Calculated properties

With GFN1-xTB (tight binding), we obtain for C3GaTi4 MAX phase a cell volume V of 181.1 Å³ and a number of atoms in the cell of 16. Calculations on AgInMgY (space group F-43m, #216) with DFT-r2SCAN yield a cell volume V of 359.4 Å³ and a number of atoms in the cell of 16. With DFT-r2SCAN, we obtain for FeCo (space group P21/m) a cell volume V (Z = 4) of 91.04 Å³ and a volume per atom of 11.38 Å³. Calculations on Cd4PbSeTe4 (space group I4/mmm, #139) with HISS yield a cell volume V (20 atoms) of 560.0 Å³. With DFT-r2SCAN, we obtain for Cd3In (space group Pm-3m, #221) a cell volume V (4 atoms) of 90.92 Å³. With HISS, we obtain for O6PbV2 (space group C222, #21) a cell volume V of 804.4 Å³ and a number of atoms in the cell of 54. Calculations on Li2Pt (space group P6/mmm) with DFT-r2SCAN yield a cell volume V of 40.33 Å³ and a number of formula units Z of 1. With r2SCAN+D3(BJ)-ATM+SOC, we obtain for CuKO (space group I4/mmm, #139) a cell volume V (24 atoms) of 460.4 Å³ and a volume per atom of 19.18 Å³. With DFT (LDA), we obtain for laitakarite (Bi4Se3) a cell volume V (hexagonal axes) of 610.0 Å³ and a number of atoms in the cell of 21. With SevenNet-l3i5 (machine-learned potential), we obtain for SrRh2As2 (space group I4/mmm) a cell volume V of 204.0 Å³ and a number of atoms in the cell of 10. With r2SCAN+rVV10, we obtain for F5Sb2 (space group C2, #5) a cell volume V of 1352 Å³ and a number of formula units Z of 12. With DFT-PBEsol, we obtain for Pd2AuBi4 (space group R-3m) a cell volume V (hexagonal axes, 21 atoms) of 513.0 Å³. Calculations on Ge2InGaS5 (space group P3m1) with DFT (LDA) yield a cell volume V (9 atoms) of 173.0 Å³. Calculations on Ge2SbSe5Y (space group P3m1, #156) with rev-vdW-DF2 yield a cell volume V of 227.0 Å³ and a number of formula units Z of 1. With MACE-MPA-0 (machine-learned potential), we obtain for CaCd2O4Zn (space group Amm2, #38) a cell volume V of 255.8 Å³ and a number of atoms in the cell of 16. With DFT-PBEsol, we obtain for Ga6PSb5 (space group Pmm2) a cell volume V of 323.8 Å³ and a number of atoms in the cell of 12.